First-principles data

[LDA] LiSr4TaNb2O12 (I4/mmm): computed bandgap energy = 2.35 eV
[HSE06] hexagonal Ca3InN3 (P63/m, no. 176): computed bandgap energy = 1.45 eV